r²SCAN predicts that RbTl2CO3F [P2_1/m] has a maximum zone-centre phonon frequency ω_max of the modelled cell of 1417 cm-1.
HSE gives ordered In0.5Ga0.25Al0.25As0.75P0.25 [Cm] a maximum zone-centre phonon frequency ω_max of the modelled cell of 355.3 cm-1 and a mixing enthalpy with respect to Cm In2GaAlAs4 and Cm In2GaAlP4 of 4.896 meV atom⁻¹.
r²SCAN gives RbHgBiBr3Cl3 [P1] a maximum zone-centre phonon frequency ω_max of the modelled cell of 240.0 cm-1 and a mixing enthalpy with respect to P312 RbHgBiBr6 and P312 RbHgBiCl6 of -3.832 meV atom⁻¹.
r2SCAN+D3(BJ) gives Sn2TiSe6 [C2/m] a maximum zone-centre phonon frequency ω_max of the modelled cell of 272.6 cm-1.
GGA-PBEsol gives GaBN2 [P-4m2] a maximum zone-centre phonon frequency ω_max of the modelled cell of 934.8 cm-1.
rVV10 gives γ-HAlO2 [Cmc2_1] a maximum zone-centre phonon frequency ω_max of the modelled cell of 3195 cm-1.